DFT results

GGA-PBEsol gives triclinic Al5GaP5As [P1] a Vickers hardness (empirical model) of 6.885 GPa, a polycrystalline P-wave velocity of 7.074 km s⁻¹, an isotropic aggregate VS of 3.970 km s⁻¹ and a Debye characteristic temperature from elastic data of 478.4 K.